DFT-PBE predicts that Ti₄Nb₅HfSi₆ [Amm2, No. 38] has a cell volume (32 atoms) of 509.9 Å³ and a volume per atom of 15.94 Å³.

DFT-r2SCAN predicts that Pd₆LaSi₃ [Cmcm, No. 63] has a cell volume of 654.8 Å³ and a number of atoms in the cell of 40.

DFT-r2SCAN predicts that CoNiSi2 [Pmn21] has a conventional cell volume (Z = 2) of 93.49 Å³ and a volume per atom of 11.69 Å³.

PET-OMat-S (machine-learned potential) predicts that Rb₄TeSSe₄ [Cm, No. 8] has a unit cell volume of 729.6 Å³ and a number of atoms in the cell of 20.

r2SCAN+rVV10 gives CsSc12Si2Te12 [P2/m] a conventional cell volume (27 atoms) of 760.9 Å³.

DFT-PBE gives Al₂Ga₃In₃N₈ [Pm, No. 6] a unit cell volume of 206.4 Å³ and a number of atoms in the cell of 16.

DFT-r2SCAN predicts that InNiRh₂B [P4/mmm, No. 123] has a unit-cell volume (5 atoms) of 65.62 Å³ and a volume per atom of 13.12 Å³.

DFT-r2SCAN predicts that ScCsSe₂ [R3m, No. 160] has a cell volume (hexagonal axes, Z = 3) of 352.1 Å³.

DFT-PBEsol gives Rb2MgHgF6 [Fm-3m] a unit cell volume of 628.2 Å³ and a number of atoms in the cell of 40.

DFT-r2SCAN predicts that LaPbO₂Cl [Cmcm, No. 63] has a conventional cell volume (20 atoms) of 404.2 Å³ and a volume per atom of 20.21 Å³.

rev-vdW-DF2 predicts that NF3 [R3c] has a unit cell volume (hexagonal axes, Z = 6) of 373.9 Å³.

HISS+SOC gives Pb₄S₃Te [R3m, No. 160] (remark: doubtful: it relaxed to a cell whose proportions differ from the given one's by over 8%) a unit-cell volume (hexagonal axes, 24 atoms) of 752.1 Å³ and a volume per atom of 31.34 Å³.

rVV10 predicts that GaInGe₂Te₆ [P312, No. 149] has a unit cell volume of 320.5 Å³ and a number of formula units Z of 1.

DFT-r2SCAN gives Ho2Sc [R-3m] a conventional cell volume (hexagonal axes) of 263.7 Å³ and a number of atoms in the cell of 9.

CHGNet 0.3.0 (machine-learned potential) gives CuAu [Pmma, No. 51] a unit-cell volume of 59.72 Å³ and a number of atoms in the cell of 4.

DFT-r2SCAN predicts that matlockite (PbFCl) [P4/nmm] has a volume of the unit cell of 122.3 Å³ and a number of formula units Z of 2.

SevenNet-l3i5 (machine-learned potential) predicts that SnGe2Te3 [Cm] has a volume of the unit cell (12 atoms) of 363.6 Å³.

DFT-r2SCAN gives Co₃Re₂Si [P6₃/mmc, No. 194] a unit cell volume of 136.7 Å³ and a number of atoms in the cell of 12.

DFT-PBE gives H5B7O8 [C2] a cell volume V of 851.2 Å³, a number of formula units Z of 2 and a volume per atom of 21.28 Å³.

DFT-r2SCAN predicts that GaCoNi₂ Heusler alloy has a unit cell volume (Z = 4) of 184.0 Å³.

r2SCAN+rVV10 gives ZnHg₃Se₄ [I4̄2m, No. 121] a unit cell volume (16 atoms) of 434.6 Å³.

BEEF-vdW gives AlIn₂Sc₃N₆ [Amm2, No. 38] a unit cell volume of 281.3 Å³, a number of formula units Z of 2 and a volume per atom of 11.72 Å³.

PET-MAD-S 1.6 (machine-learned potential) predicts that InGaTe5 [I-4] has a conventional cell volume of 479.5 Å³ and a number of atoms in the cell of 14.

DFT-r2SCAN predicts that Cu₃O₄ [P2₁/c, No. 14] has a cell volume V of 141.8 Å³ and a number of formula units Z of 2.